{"formula": "Os4Al13", "sg": "C2/m", "xc": "r²SCAN", "real permittivity ε′ at 633 nm": 12, "optical dielectric constant (imaginary part, 633 nm)": 8.0}